Calculated properties

Task: estimate the r2SCAN result for Rb2Na3H5 in C2/m.
Answer: cell volume V 375.6 Å³ and number of formula units Z 2

Task: estimate the r²SCAN+rVV10 result for Cs2PbSbF in R3m.
Answer: volume of the conventional unit cell (hexagonal axes, 15 atoms) 537.2 Å³ and volume per atom 35.81 Å³

Q: What does r2SCAN give for MgWAg2 in P4/nmm?
A: The cell volume V is 1377 Å³, the number of formula units Z is 20 and the volume per atom is 17.21 Å³.

Q: What does LDA give for Ag2CdSnTe3Se in Cm?
A: The volume of the unit cell is 486.7 Å³ and the number of atoms in the cell is 16.

Task: estimate the r2SCAN result for MnV4N5 in Cm.
Answer: volume of the conventional unit cell 172.2 Å³ and number of atoms in the cell 20

Task: estimate the BEEF-vdW result for ThCr2Si2-type SmCo2P2.
Answer: volume of the conventional unit cell 148.7 Å³ and number of formula units Z 2

Task: estimate the PBEsol result for LaSnO in P4/nmm.
Answer: unit-cell volume 135.9 Å³ and number of atoms in the cell 6

Task: estimate the r2SCAN result for Ca3Fe2B4C4P2 in Ccce.
Answer: unit cell volume (Z = 4) 748.2 Å³

Q: What does vdW-DF3-opt1 give for InAl4As4Sb in I-4m2?
A: The cell volume V (20 atoms) is 504.5 Å³.

Q: What does r2SCAN give for MgBePH in P3m1?
A: The unit cell volume (Z = 1) is 48.30 Å³ and the volume per atom is 12.07 Å³.

Q: What does r²SCAN+rVV10 give for Ge2TeSe in Pm?
A: The unit cell volume is 101.9 Å³ and the number of formula units Z is 1.

Q: What does PBEsol give for KRb5F6 in C2/m?
A: The volume of the conventional unit cell (Z = 2) is 516.0 Å³.

Task: estimate the PET-OMat-S (machine-learned potential) result for Sn4S2SeTe in C2/m.
Answer: cell volume V 440.2 Å³ and number of atoms in the cell 16

Task: estimate the GFN1-xTB (tight binding) result for molybdenum sulfoselenide in P-6m2 (remark: doubtful: it relaxed to a cell whose proportions differ from the given one's by over 8%).
Answer: unit-cell volume (Z = 4) 228.8 Å³ and volume per atom 19.06 Å³

Q: What does r2SCAN give for AgScP2S6 in P-31c?
A: The conventional cell volume (Z = 2) is 448.6 Å³.

Q: What does r²SCAN+D4 give for BiCuP2Se6 in P-31c?
A: The unit cell volume (20 atoms) is 496.4 Å³.

Task: estimate the r2SCAN result for L12 LuPt3 in Pm-3m.
Answer: unit cell volume 66.52 Å³ and number of atoms in the cell 4

Task: estimate the LDA result for BiIn3S2Te4 in R3m.
Answer: volume of the conventional unit cell (hexagonal axes) 822.7 Å³ and number of atoms in the cell 30

Q: What does r²SCAN+U give for LuFeF6 in R-3?
A: The unit cell volume (hexagonal axes) is 364.6 Å³, the number of atoms in the cell is 24 and the volume per atom is 15.19 Å³.

Task: estimate the r2SCAN result for CsTlF4 in Amm2.
Answer: conventional cell volume 265.7 Å³ and number of atoms in the cell 12

Q: What does r2SCAN give for Ba3MnSb2O6 in P-3m1?
A: The conventional cell volume is 209.0 Å³, the number of formula units Z is 1 and the volume per atom is 17.42 Å³.

Task: estimate the r2SCAN result for SrNi5GeSi2 in Cmcm.
Answer: volume of the unit cell (Z = 4) 516.6 Å³

Task: estimate the r²SCAN+rVV10 result for NaBaTaNbO5N in P4mm.
Answer: volume of the unit cell (Z = 1) 132.0 Å³

Task: estimate the PBEsol result for TaCo2Ni in I-4m2.
Answer: unit cell volume (8 atoms) 94.52 Å³

Q: What does MACE-MPA-0 (machine-learned potential) give for UIr2Si2 in I4/mmm?
A: The unit cell volume is 164.9 Å³, the number of formula units Z is 2 and the volume per atom is 16.49 Å³.

Q: What does HSE06 give for Ba2Cu2HfSe5 in C2/m?
A: The unit cell volume is 507.0 Å³ and the number of formula units Z is 2.

Q: What does PBE give for Mo3Ni6Cu in Pmmm?
A: The volume of the unit cell (10 atoms) is 123.5 Å³ and the volume per atom is 12.35 Å³.

Task: estimate the r2SCAN result for SrCa2AsN in P4/mmm.
Answer: unit cell volume 115.1 Å³ and number of formula units Z 1

Q: What does PET-OMat-S (machine-learned potential) give for half-Heusler ScPdBi?
A: The cell volume (12 atoms) is 277.2 Å³.

Task: estimate the r2SCAN result for LaIrZnGeSb in P4/nmm.
Answer: volume of the conventional unit cell (10 atoms) 214.7 Å³

Q: What does r2SCAN give for NaHfReH6 in P3m1?
A: The unit cell volume (9 atoms) is 94.32 Å³.

Q: What does r2SCAN give for Cs2NaAlF6 in Fm-3m?
A: The unit cell volume is 636.0 Å³ and the number of atoms in the cell is 40.